Simulation summary

Calculations on Li₄Cr₃MoO₈ [#166] with HSE06 yield a unit cell volume (hexagonal axes, 48 atoms) of 431.0 Å³.

Calculations on ZrGa₃ [#221] with r2SCAN+rVV10 yield a unit cell volume of 67.68 Å³ and a number of formula units Z of 1.

With r2SCAN+U, we obtain for V₂Mo₂O₁₁ [#31] a unit cell volume of 402.6 Å³, a number of atoms in the cell of 30 and a volume per atom of 13.42 Å³.

Calculations on Li₂AuSn [#216] with r²SCAN yield a unit cell volume of 271.8 Å³, a number of formula units Z of 4 and a volume per atom of 16.99 Å³.